Simulation summary

NaZn(CO₃)(OH) (Pc, monoclinic) by r2SCAN+rVV10 -> V/N 10 Å3/atom